ordered YZrIr2Al0.5Ga0.5 (C222, no. 21) by HISS -> density of states within about 0.4 eV of the Fermi energy 0.480 states/eV per atom
WCrSi4C6 (P3m1, no. 156), biaxially strained by +2.4% in the (0001) plane by HSE06 hybrid DFT -> density of states within about 0.4 eV of the Fermi energy 0.127 states/eV per atom, spin polarisation of the electronic states near the Fermi level 18.72 %, highest spin moment of any atom 2.408 μB
Ba2Ag3Al4Sn (P-4m2), neutral Ag-on-Al antisite (site 2 of 3), 30-atom cell by DFT (PBEsol) (remark: doubtful: it relaxed to a cell whose proportions differ from the given one's by over 8%) -> density of states within about 0.4 eV of the Fermi energy 0.543 states/eV per atom
Au2CoGeS4 (Pmn2_1, no. 31), non-spin-polarized by r2SCAN meta-GGA -> density of states within about 0.4 eV of the Fermi energy 0.612 states/eV per atom, energy relative to the ferromagnetically initialized state 972.1 meV per Co atom
SrMg11Ni intermetallic (C2/m, no. 12), neutral magnesium-on-nickel antisite (Mg_Ni), 52 atoms/cell by MS0 -> density of states within about 0.4 eV of the Fermi energy 0.506 states/eV per atom
LuB12 (lutetium boride) (Fm-3m, no. 225) by SCAN+rVV10 -> density of states within about 0.4 eV of the Fermi energy 0.071 states/eV per atom
Ti3ZnAl2 intermetallic (P4/mmm, no. 123) by DFT (PBEsol) -> density of states within about 0.4 eV of the Fermi energy 0.910 states/eV per atom
PtCoAl intermetallic (Pnma, no. 62) by DFT (PBEsol) -> density of states within about 0.4 eV of the Fermi energy 0.909 states/eV per atom, spin polarisation of the electronic states near the Fermi level -44.24 %, shear modulus (VRH average) 79.26 GPa, modulus of elasticity (Hill average) 209.2 GPa, highest spin moment of any atom 1.024 μB, energy relative to the C2/m phase 38.79 meV atom⁻¹
Ti6CoCu5 intermetallic (C2/m, no. 12) by DFT-LDA -> density of states within about 0.4 eV of the Fermi energy 1.188 states/eV per atom, highest spin moment of any atom 0.002 μB
InSb3SeTe5 (R3m, no. 160), gallium atom occupying an indium lattice site (Ga_In), 1 of 4 replaced by rVV10 -> density of states within about 0.4 eV of the Fermi energy 0.252 states/eV per atom
Ta2TiPt2Se10 (Cm) by r²SCAN+D3(BJ) -> density of states within about 0.4 eV of the Fermi energy 0.311 states/eV per atom
NbFe2 intermetallic (Fd-3m, no. 227) by r2SCAN meta-GGA -> density of states within about 0.4 eV of the Fermi energy 0.978 states/eV per atom, spin polarisation of the electronic states near the Fermi level 33.85 %, highest spin moment of any atom 2.510 μB
MnNi6Zn intermetallic (P4/mmm, no. 123) by r2SCAN meta-GGA -> density of states within about 0.4 eV of the Fermi energy 0.701 states/eV per atom, spin polarisation of the electronic states near the Fermi level -42.86 %, highest spin moment of any atom 3.565 μB
Sc6InGa5 (Immm), neutral Sc-on-Ga antisite (site 2 of 3), 24-atom cell by AM05 -> density of states within about 0.4 eV of the Fermi energy 0.779 states/eV per atom
Pd2AuIn intermetallic (P4/mmm, no. 123), neutral carbon interstitial defect (C_i), 32 atoms/cell by HISS -> density of states within about 0.4 eV of the Fermi energy 0.264 states/eV per atom
ordered CuSn0.5Si0.5P2 (Fmm2, no. 42) by N12 -> density of states within about 0.4 eV of the Fermi energy 0.404 states/eV per atom